Computed values

Calculations on monoclinic ordered Cd0.75Hg0.25S in No. 6 with PBEsol yield a cell volume V of 198.9 Å³ and a number of atoms in the cell of 8.